Computed values

* rhombohedral Al6Ge5 (space group R-3c), Ga_Ge, 18e position (0.35, 0, 0.25), grown under conditions most conducive to this defect: r²SCAN with HSE06 band edges E_f(q = 0, EF = E_VBM) 0.63 eV, E_f(q = -1, EF = E_VBM) 0.63 eV